Computed values

Crystal, Symmetry, System, Theory, Surface energy per unit area [J m⁻²]
(10-10)-oriented Ti3O surface, "P-31c, no. 163", "outermost layer Ti4O, subsurface Ti4O2", r2SCAN meta-GGA, 2.3
(11-20)-oriented Mo2CSi surface, "P-6m2, no. 187", 7.4 Å thick film, r2SCAN meta-GGA, 2.5
DyOF, R-3m, "(0001) surface, 12.6 Å film", PET-OMat-S (machine-learned potential), 1.0
(100)-oriented SrLiAs surface, "Pnma, no. 62", -, r2SCAN meta-GGA, 0.8